According to r2SCAN meta-GGA, MgP4Zr3 in Pm-3m, #221 has a logarithmic average phonon frequency ω_log in r2SCAN of 18.5 meV, a defect-free London length λL with the r2SCAN functional of 49 nm, a clean-limit coherence length (r2SCAN) of 515 nm, a Fermi-surface variation of the superconducting energy gap Δ calculated with r2SCAN of 100 % and a λep⟨(ħω)²⟩ with the r²SCAN functional of 246 meV².